DFT results

Calculations on Ba6Co5O15 [P1] with r²SCAN+U yield a m_e* (3° from [110]) of 45 m₀.
With r2SCAN meta-GGA, we obtain for LaMg2NbN4 [Pmn21] an electron effective mass along a of 0.51 m₀, an electron effective mass along c of 0.87 m₀ and an electron effective mass along b of 0.92 m₀.
Calculations on chromium(III) fluoride [R-3] with r²SCAN+U+rVV10 yield an electron effective mass in the ab plane of 4.2 m₀.
Calculations on Pr2MoO6 [I41/acd] with r2SCAN meta-GGA yield an electron effective mass in the ab plane of 2.8 m₀.
Calculations on TlSrBr2Cl [Cmcm] with r²SCAN+rVV10 yield an electron effective mass along a of 0.45 m₀, an electron effective mass along c of 0.61 m₀ and an electron effective mass along b of 0.78 m₀.
Calculations on C7H4ONBr [P21] with r²SCAN+rVV10 yield a m_e* (3° from [100]) of 6.0 m₀, an electron effective mass along b of 7.2 m₀ and an electron effective mass at 3° from the normal to the ab plane of 34 m₀.
With r²SCAN+U, we obtain for MnTi2GeO6 [R3] an electron effective mass in the ab plane of 7.1 m₀ and an electron effective mass along c of 11 m₀.
With r2SCAN meta-GGA, we obtain for Sr2LuPaO6 [P21/c] an effective electron mass at 9° to the a* axis of 22 m₀.
With r²SCAN+U+rVV10, we obtain for V(SO4)2 [C2/m] an electron effective mass along c of 0.88 m₀.
Calculations on double perovskite NiMnIn2O6 with r²SCAN+U yield an effective mass of electrons at an angle of 10° to the crystallographic c axis of 1.0 m₀, an electron effective mass along b of 1.6 m₀ and an effective electron mass at 10° to the a* axis of 3.1 m₀.
With r²SCAN+rVV10, we obtain for C36H26Cl2N2O8 [P-1] a m_e* (11° from [100]) of 6.1 m₀ and an effective mass of electrons at an angle of 12° to the crystallographic c axis of 13 m₀.
With r2SCAN meta-GGA, we obtain for Li4B9S9 [P-1] an effective mass of electrons at an angle of 11° to the crystallographic c axis of 1.6 m₀, a m_e* (20° from [1−10]) of 2.7 m₀ and an electron effective mass at 24° from the normal to the ac plane of 3.8 m₀.
With r²SCAN+rVV10, we obtain for Na2Hf(OH)6 [R-3] an electron effective mass in the ab plane of 0.48 m₀ and an electron effective mass along c of 0.53 m₀.
With r²SCAN+U, we obtain for Ca2CoNpO6 [P21/c] an effective electron mass at 15° to the a* axis of 7.1 m₀, an effective mass of electrons at an angle of 15° to the crystallographic c axis of 10 m₀ and an electron effective mass along b of 11 m₀.
Calculations on TlNb3VCl11 [Pnma] with r²SCAN+U yield an electron effective mass along b of 24 m₀.
Calculations on Nd2W2O9 [P21/c] with r2SCAN meta-GGA yield an electron effective mass along c of 1.6 m₀, an effective mass of electrons normal to the (100) plane of 14 m₀ and an electron effective mass along b of 20 m₀.
With r2SCAN meta-GGA, we obtain for CsNa3PbO4 [P-1] a m_e* (9° from [011]) of 0.53 m₀ and an electron effective mass perpendicular to that direction of 0.50 m₀.
With r²SCAN+rVV10, we obtain for BiCdSe2Cl [C2/m] an electron effective mass along b of 0.17 m₀, an electron effective mass along c of 0.34 m₀ and an electron effective mass along a of 0.74 m₀.
With r2SCAN meta-GGA, we obtain for Ce2OS2 [Pnma] an electron effective mass along c of 0.99 m₀, an electron effective mass along b of 1.0 m₀ and an electron effective mass along a of 2.4 m₀.
Calculations on C8H7F3O [P212121] with r²SCAN+rVV10 yield an electron effective mass along a of 1.5 m₀, an electron effective mass along b of 3.5 m₀ and an electron effective mass along c of 10 m₀.
With r2SCAN meta-GGA, we obtain for stannite silver zinc tin sulfide an electron effective mass in the ab plane of 0.15 m₀ and an electron effective mass along c of 0.22 m₀.
Calculations on Li3In3RhO8 [R-3m] with r2SCAN meta-GGA yield an electron effective mass in the ab plane of 2.0 m₀ and an electron effective mass along c of 6.4 m₀.
Calculations on Ag3SI [R3] with r2SCAN meta-GGA yield an electron effective mass in the ab plane of 0.20 m₀ and an electron effective mass along c of 0.21 m₀.
With r²SCAN+rVV10, we obtain for SbNS2F6 [C2/m] an effective electron mass at 7° to the a* axis of 1.7 m₀, an electron effective mass along b of 3.7 m₀ and an effective mass of electrons at an angle of 7° to the crystallographic c axis of 27 m₀.
With r2SCAN meta-GGA, we obtain for Li3Tl3PdO8 [R-3m] an electron effective mass in the ab plane of 0.47 m₀ and an electron effective mass along c of 0.45 m₀.
Calculations on C14H10ClNO6 [P-1] with r²SCAN+rVV10 yield an electron effective mass at 18° from the normal to the ac plane of 3.6 m₀, a m_e* (13° from [011]) of 7.4 m₀ and a m_e* (27° from [100]) of 15 m₀.
Calculations on Pb3MgBr8 [R-3m] with r²SCAN+rVV10 yield an electron effective mass in the ab plane of 0.39 m₀.
Calculations on ZnV3O8 [P21/m] with r²SCAN+U yield an electron effective mass along b of 2.1 m₀ and an electron effective mass along a of 3.8 m₀.
Calculations on Na5FeCl8 [Cmmm] with r²SCAN+U+rVV10 yield an electron effective mass along b of 41 m₀.
Calculations on NaCdVO4 [Cmcm] with r2SCAN meta-GGA yield an electron effective mass along c of 0.98 m₀, an electron effective mass along a of 1.6 m₀ and an electron effective mass along b of 1.9 m₀.
Calculations on Tl4Sm3DyS8 [R-3m] with r²SCAN+rVV10 yield an electron effective mass in the ab plane of 0.80 m₀ and an electron effective mass along c of 7.0 m₀.
Calculations on K2SBr2Cl4 [I4/m] with r²SCAN+rVV10 yield an electron effective mass in the ab plane of 0.63 m₀ and an electron effective mass along c of 0.38 m₀.